Computed values

orthorhombic SiP2 in Pbam (at 300 K) was studied in r2SCAN+rVV10, where its lattice contribution to the thermal conductivity equals 36 W/(m·K), its k_L (no isotope scattering) equals 37 W/(m·K), its phonon thermal conductivity κ_ph in grains of size 100 nm equals 15 W/(m·K), its lattice thermal diffusivity equals 22 mm²/s, its C_V/V equals 1.63 MJ/(m³ K) and its heat-capacity-weighted anharmonic phonon linewidth as a percentage of frequency equals 0.34.
Cu2InBS4 in #82 (at 300 K) was studied in r2SCAN, where its κ_L,a equals 4.3 W/(m·K), its lattice thermal conductivity along the b axis equals 4.3 W/(m·K) and its lattice part of the thermal conductivity along c equals 4.2 W/(m·K).
Within r2SCAN, sodium manganese chromium selenide (Na2MnCr2Se6) in #12 (at 600 K) is found to have a lattice contribution to the thermal conductivity of 1.7 W/(m·K), a k_L (no isotope scattering) of 1.7 W/(m·K), a phonon thermal conductivity κ_ph in grains of size 100 nm of 1.5 W/(m·K), a lattice thermal diffusivity of 0.90 mm²/s, a C_V/V of 1.84 MJ/(m³ K) and a heat-capacity-weighted anharmonic phonon linewidth as a percentage of frequency of 4.4.
Within r2SCAN, Be2PN3 in Cmc21 (at 600 K) is found to have a lattice contribution to the thermal conductivity of 42 W/(m·K), a k_L (no isotope scattering) of 42 W/(m·K), a phonon thermal conductivity κ_ph in grains of size 100 nm of 28 W/(m·K), a lattice thermal diffusivity of 9.7 mm²/s, a C_V/V of 4.28 MJ/(m³ K) and a heat-capacity-weighted anharmonic phonon linewidth as a percentage of frequency of 0.59.
CaAl2O(BO3)2 in R-3c (at 600 K) was studied in r2SCAN, where its κ_L,a equals 2.4 W/(m·K), its lattice thermal conductivity along the b axis equals 2.4 W/(m·K) and its lattice part of the thermal conductivity along c equals 2.0 W/(m·K).
Within r2SCAN, Ca2ZnAs2 in Cmc21 (at 600 K) is found to have a lattice contribution to the thermal conductivity of 1.3 W/(m·K), a k_L (no isotope scattering) of 1.3 W/(m·K), a phonon thermal conductivity κ_ph in grains of size 100 nm of 1.1 W/(m·K), a lattice thermal diffusivity of 0.76 mm²/s, a C_V/V of 1.72 MJ/(m³ K) and a heat-capacity-weighted anharmonic phonon linewidth as a percentage of frequency of 4.0.
CrSnF4 in C2/c (at 300 K) was studied in r2SCAN+U, where its κ_L,a equals 1.3 W/(m·K), its lattice thermal conductivity along the b axis equals 2.0 W/(m·K) and its lattice part of the thermal conductivity along c equals 3.2 W/(m·K).
Within r2SCAN, BiPtSbO6 in #163 (at 600 K) is found to have a κ_L,a of 4.2 W/(m·K), a lattice thermal conductivity along the b axis of 4.2 W/(m·K) and a lattice part of the thermal conductivity along c of 3.1 W/(m·K).